DFT results

Ag2Au5Cd (space group Immm) | DFT-PBEsol | energy of formation: -0.10 eV/atom